Computed values

crystal & space group & system & functional & remark & result \\
\hline
PtSnTe & Pca21 & Br on Te's site & r2SCAN with HSE06 band edges & further charges may be stable & (+1/0) defect level above the top of the valence band 0.16 eV; (+1/0) defect level below the bottom of the conduction band 0.01 eV \\
tetragonal intermetallic Co$_{4}$In & I4/m, #87 & - & r²SCAN & - & site-projected magnetic moment of Co 1.80 μ_B; site-projected magnetic moment of In -0.04 μ_B \\
tetragonal intermetallic ZrTiCuAu & P4mm, #99 & - & r²SCAN & - & Drude plasma energy ħΩ_p 4.05 eV; Fermi velocity v$_{F}$ (rms) 4.34 ×10⁵ m/s; ρ$_{0}$ × λ 13.6 ×10⁻¹⁶ Ω m²; lowest plasma frequency ω$_{p}$ 3.64 eV; Drude plasma energy (maximum over directions) 4.23 eV; resistivity–mean free path product along the best axis 12.4 ×10⁻¹⁶ Ω m² \\
orthorhombic thallium copper oxide (TlCu$_{2}$O$_{2}$) & Imma, #74 & - & r²SCAN & - & E$_{f}$ -0.67 eV atom⁻¹ \\